DFT results

CaNiBN [P4/nmm] / r²SCAN / energy above the convex hull 0.0 meV per atom / atomization energy per atom 5.41 eV per atom / DOS(EF) 0.12 per eV per atom / bare Sommerfeld coefficient 1.08 mJ/(mol K²) / crystal density 4.40 g/cm³ [lab value: density 4.309 g/cm³ (tetragonal, from X-ray cell)]
Y6Co2Cu [Immm] / r²SCAN / energy above the convex hull 45 meV per atom / atomization energy per atom 4.29 eV per atom / DOS(EF) 0.85 per eV per atom / bare Sommerfeld coefficient 18.00 mJ/(mol K²) / crystal density 5.43 g/cm³
TiF [R-3m], +1% biaxial strain in the (0001) plane / PBEsol+DMFT / Sommerfeld coefficient 1.142 mJ/(mol K²)
Ta2Ni3Si [R-3m] / r²SCAN / energy above the convex hull 14 meV per atom / atomization energy per atom 6.27 eV per atom / DOS(EF) 0.49 per eV per atom / bare Sommerfeld coefficient 7.02 mJ/(mol K²) / crystal density 12.22 g/cm³ / formation energy E_f calculated with spin–orbit coupling (SOC) -0.513 eV per atom